We ran r²SCAN on the Th-Pb compound ThPb3 in No. 221 and found that its Vzz(Th) is 0.00 ×10²¹ V/m², its Vzz(Pb) is 48.7 ×10²¹ V/m² and its (Vxx − Vyy)/Vzz at the Pb site is 0.00.
We ran r2SCAN+rVV10 on C4H8ClCuOS in No. 14 and found that its Vzz(Cu) is -2.04 ×10²¹ V/m², its (Vxx − Vyy)/Vzz at the Cu site is 0.94, its size of the Cu NMR quadrupolar coupling CQ is 10.8 MHz, its Cu NQR frequency ν_NQR (highest line) is 6.17 MHz, its Vzz(O) is -18.5 ×10²¹ V/m² and its (Vxx − Vyy)/Vzz at the O site is 0.93.